At the DFT (PBEsol) level, ZnNi$_2$In (space group No. 25) (using the ZnPt$_2$In cell parameters) (remark: without LO-TO splitting) shows a highest phonon wavenumber at q = 0 (without LO–TO splitting) of 159 1/cm.